When P6/mmm NbAu2(10-11) on Pna21 ZnGeN2(120) is calculated with r²SCAN+rVV10 with HSE06 band edges (remark: this method failed a lab check: a barrier's change between two metals on one substrate), the electron barrier is 1.20 eV and the hole barrier is 2.07 eV.